Computed values

La2Pd3Si (Pmm2) by r²SCAN -> energy above hull 41 meV/atom, cohesive energy 5.03 eV/atom, states at Fermi level 0.53 per eV per atom, unenhanced Sommerfeld coefficient 7.50 mJ/(mol K²), density 7.76 g/cm³